Simulation summary

DFT-r2SCAN run on monoclinic Ba2NNi2Sn2 (space group C2/m) finished: interband imaginary permittivity ε″ at 0.5 eV = 51, interband imaginary permittivity ε″ at 0.75 eV = 36, interband imaginary permittivity ε″ at 1 eV = 22, interband imaginary permittivity ε″ at 1.25 eV = 16, interband imaginary permittivity ε″ at 1.5 eV = 11, interband imaginary permittivity ε″ at 2 eV = 9.4
DFT-r2SCAN run on HfZr2N (space group Cmc21) finished: E_f = -1.03 eV/atom
r2SCAN+rVV10 run on C20H10O18Sm2 (space group P-1) finished: per-atom electron population of the occupied O(2p) states = 4.7, occupied O 2p band centre relative to the VBM = -3.46 eV
r2SCAN+rVV10 run on a-Hf–Al–O–N (28.6 at.% Hf, 10.6 at.% Al, 36.5 at.% O and 24.3 at.% N) (remark: a learned potential made the glass) finished: electronic dielectric constant = 5.20, static relative permittivity = 22.4